{"formula": "LaFeN2", "sg": "I-42d", "xc": "DFT-r2SCAN", "largest altermagnetic splitting [eV]": 0.24, "mean altermagnetic splitting [eV]": 0.058, "lead of the best altermagnetic order over the best other [meV per magnetic atom]": 101.5}